1. Zr4SiC5 (R3m): r2SCAN+rVV10 unit-cell volume (hexagonal axes) 454.0 Å³, number of atoms in the cell 30, volume per atom 15.13 Å³
2. Ba2SnSiAs4 (C2/c): r²SCAN cell volume V 1903 Å³, number of formula units Z 8, volume per atom 29.73 Å³
3. CuO (C2/m): r²SCAN unit cell volume (Z = 4) 79.18 Å³, volume per atom 9.898 Å³
4. SrV2O6 (C2/m): GGA-PBEsol unit-cell volume 231.6 Å³, number of atoms in the cell 18
5. Hg3BeS2Se2 (Cmm2): r²SCAN conventional cell volume 388.0 Å³, number of atoms in the cell 16, volume per atom 24.25 Å³
6. HfZrC2 (R-3m): MACE-MPA-0 (machine-learned potential) cell volume (hexagonal axes) 154.8 Å³, number of formula units Z 3
7. Cs2MgSn3Se8 (P212121): rVV10 cell volume V (Z = 4) 1893 Å³, volume per atom 33.80 Å³
8. MgAg5Al4 (P4/mmm): SevenNet-0 (machine-learned potential) cell volume 174.0 Å³, number of atoms in the cell 10, volume per atom 17.40 Å³
9. PbCeBr6 (R-3): r2SCAN+rVV10 unit cell volume (hexagonal axes) 827.5 Å³, number of formula units Z 3
10. Hg3Zn5S8 (P3m1): Stillinger-Weber (force field) volume of the unit cell (16 atoms) 346.9 Å³, volume per atom 21.68 Å³
11. SnGeN2 (I-42d): r²SCAN unit cell volume 232.1 Å³, number of formula units Z 4, volume per atom 14.51 Å³
12. In5Ga3As8 (Pmm2): SevenNet-l3i5 (machine-learned potential) volume of the conventional unit cell 438.9 Å³, number of formula units Z 1
13. Zr5Sc3Si (Fmm2): MACE-MPA-0 (machine-learned potential) unit cell volume 775.4 Å³, number of atoms in the cell 36
14. K4La3BiS8 (R-3m): r2SCAN+rVV10 unit cell volume (hexagonal axes) 1353 Å³, number of atoms in the cell 48
15. NaHS (P21/m): BEEF-vdW unit-cell volume (Z = 2) 105.7 Å³
16. HfTiIr2Zn2Ga2 (P-4m2): HSE unit-cell volume 120.5 Å³, number of atoms in the cell 8, volume per atom 15.07 Å³
17. MgW2MoN6 (P63/mmc): r²SCAN unit cell volume 191.2 Å³, number of formula units Z 2, volume per atom 9.560 Å³
18. TaNbPt3 (Cmcm): HSE12s unit cell volume 316.0 Å³, number of atoms in the cell 20
19. Hf2WRe3 (Ama2): r²SCAN cell volume V 416.9 Å³, number of atoms in the cell 24, volume per atom 17.37 Å³
20. LaAlPbGe (P3m1): HSEsol unit cell volume (Z = 2) 207.0 Å³, volume per atom 25.87 Å³
21. InB4N3As2 (Cm): rev-vdW-DF2 unit cell volume 277.3 Å³, number of atoms in the cell 20
22. CaTa3O8 (Cm): GGA-PBEsol unit-cell volume 341.8 Å³, number of atoms in the cell 24, volume per atom 14.24 Å³
23. CaCdZnAs2 (P3m1): r²SCAN unit-cell volume (Z = 1) 113.2 Å³, volume per atom 22.65 Å³
24. Tl2Pb2Te3 (R-3m): r2SCAN+rVV10 volume of the unit cell (hexagonal axes, Z = 3) 722.4 Å³
25. K2FeRuO6 (R-3m): GGA-PBEsol conventional cell volume (hexagonal axes, Z = 6) 679.0 Å³, volume per atom 11.32 Å³
26. MgAl (R-3m): GGA-PBE cell volume V (hexagonal axes) 116.9 Å³, number of atoms in the cell 6, volume per atom 19.48 Å³
27. PdNi3Sn2Si2 (Pm): GGA-PBEsol unit-cell volume (8 atoms) 120.3 Å³
28. Ca2CuCd2P3 (P-6m2): r2SCAN+rVV10 volume of the conventional unit cell 338.1 Å³, number of formula units Z 2
29. AlB3N4 (P-43m): DFT-LDA volume of the unit cell 54.68 Å³, number of formula units Z 1
30. GaAl3N4 (P3m1): PET-MAD-S 1.6 (machine-learned potential) unit cell volume (8 atoms) 85.27 Å³, volume per atom 10.66 Å³
31. Pb2CdSSe2 (Imm2): r²SCAN unit cell volume 315.8 Å³, number of atoms in the cell 12
32. Ba6Lu3MgHO9Br4 (Amm2): HSEsol volume of the unit cell 931.7 Å³, number of atoms in the cell 48